Calculated properties

Task: estimate the PET-MAD-S 1.6 (machine-learned potential) result for trigonal In4NPAs2 [P3m1].
Answer: volume of the unit cell 193.9 Å³, number of atoms in the cell 8 and volume per atom 24.24 Å³

Task: estimate the r2SCAN+rVV10 result for monoclinic TaSeBr [C2/m].
Answer: unit cell volume (12 atoms) 281.4 Å³

Task: estimate the r2SCAN meta-GGA result for alpha-Ga4GeO8 [C2/m].
Answer: cell volume V 282.1 Å³ and number of formula units Z 2

Q: What does r2SCAN meta-GGA give for cubic ordered Ta0.875Nb0.125 [Im-3m]?
A: The volume of the unit cell is 290.5 Å³, the number of atoms in the cell is 16 and the volume per atom is 18.15 Å³.

Q: What does r2SCAN+rVV10 give for cubic dysprosium sesquioxide [Ia-3]?
A: The unit cell volume (80 atoms) is 1180 Å³.

Q: What does rigid-ion Morse (force field) give for tetragonal ordered Sr0.5Ca0.5TiO3 [I-42m]?
A: The conventional cell volume (20 atoms) is 234.1 Å³.

Q: What does OFR2 give for 1T-nickel ditelluride [P-3m1]?
A: The unit cell volume is 66.93 Å³ and the number of atoms in the cell is 3.

Q: What does r2SCAN meta-GGA give for rhombohedral barium hexafluoroplumbate(IV) [R-3]?
A: The conventional cell volume (hexagonal axes, Z = 3) is 361.2 Å³ and the volume per atom is 15.05 Å³.

Task: estimate the r2SCAN+D3(BJ) result for trigonal TiSnTaTe6 [P3m1].
Answer: volume of the conventional unit cell (Z = 1) 261.7 Å³

Q: What does DFT (PBEsol) give for monoclinic InAl3As2P2 [Pm]?
A: The conventional cell volume is 182.5 Å³ and the number of formula units Z is 1.

Task: estimate the SevenNet-0 (machine-learned potential) result for tetragonal GeBi2Te4 [I-4m2].
Answer: unit cell volume 482.7 Å³ and number of formula units Z 2

Task: estimate the PET-OMAD-S (machine-learned potential) result for Cu4Bi3SbS8 [Pm].
Answer: unit-cell volume (16 atoms) 333.7 Å³

Q: What does r2SCAN+U give for monoclinic Pb2YNpO6 [P21/c]?
A: The unit-cell volume (Z = 2) is 316.6 Å³.

Task: estimate the DFT (PBE) result for Sc2InYN4 [R-3m].
Answer: cell volume V (hexagonal axes) 306.6 Å³ and number of atoms in the cell 24

Task: estimate the r2SCAN meta-GGA result for tetragonal SrMg4Sn3 [P4/mmm].
Answer: volume of the unit cell (Z = 1) 217.8 Å³

Q: What does PBE+D3(BJ) give for trigonal Ti3Se5Te [P3m1]?
A: The unit-cell volume is 191.1 Å³, the number of atoms in the cell is 9 and the volume per atom is 21.23 Å³.

Task: estimate the DFT-LDA result for cubic W2Ni [Fm-3m].
Answer: unit-cell volume 182.2 Å³, number of formula units Z 4 and volume per atom 15.18 Å³

Q: What does BEEF-vdW give for orthorhombic cesium lead iodide dibromide [Cmc21]?
A: The cell volume V (Z = 4) is 897.7 Å³ and the volume per atom is 44.88 Å³.

Q: What does r2SCAN+U give for monoclinic Ni3Mo2O8(TeO3) [C2/m]?
A: The cell volume is 825.5 Å³ and the number of atoms in the cell is 68.

Task: estimate the r2SCAN meta-GGA result for cubic TiIrBe2 [Fm-3m].
Answer: volume of the conventional unit cell (Z = 4) 181.1 Å³

Q: What does r2SCAN+rVV10 give for rhombohedral NaY4C2H [R-3m]?
A: The unit-cell volume (hexagonal axes) is 511.4 Å³ and the number of formula units Z is 3.

Q: What does PET-OMat-S (machine-learned potential) give for hexagonal AlNb2B6 [P6/mmm]?
A: The cell volume V (9 atoms) is 81.71 Å³ and the volume per atom is 9.079 Å³.

Task: estimate the PET-OMAD-S (machine-learned potential) result for rhombohedral ordered Sr1.5Ca0.5NH [R-3m].
Answer: volume of the conventional unit cell (hexagonal axes) 874.8 Å³, number of atoms in the cell 48 and volume per atom 18.22 Å³

Q: What does r2SCAN meta-GGA give for rhombohedral sodium indate [R-3m]?
A: The unit cell volume (hexagonal axes) is 148.4 Å³, the number of atoms in the cell is 12 and the volume per atom is 12.37 Å³.